First-principles data

compound & space group & functional & result \\
\hline
hexagonal Ni1 P3 Ru4 & P63mc & r²SCAN & shortest Ni–P bond length 2.25 Å; shortest Ru–P bond length 2.26 Å \\
monoclinic Hg1 Mg1 O2 & C2/c & r²SCAN & average vibrational frequency of the magnesium atoms 295 cm-1; average vibrational frequency of the mercury atoms 109 cm-1; average vibrational frequency of the oxygen atoms 413 cm-1 \\